First-principles data

Crystal  Symmetry  System  Method  Result
As3Ge2PZn2  C2  Sb-on-Ge substitution (SbGe)  HSE06  transition level above valence band (+1/0) 1.30 eV; transition level below conduction band (+1/0) 0.05 eV
α-PbO2-type GeO2  Pbcn  S on O's site  DD-RSH-CAM  transition level above valence band (+3/+2) 0.87 eV; transition level below conduction band (+3/+2) 4.38 eV; transition level above valence band (+2/0) 3.00 eV; transition level below conduction band (+2/0) 2.25 eV